DFT results

formula & symmetry & theory & result \\
\hline
Y$_3$NiZn$_2$ & Pnma & r²SCAN & average Bader charge of Y 1.43 e; average Bader charge of Ni -1.44 e; average Bader charge of Zn -1.43 e \\
Na6Au2Ga & R-3m & r²SCAN & average Bader charge of Na 0.73 e; average Bader charge of Au -1.89 e; average Bader charge of Ga -0.62 e \\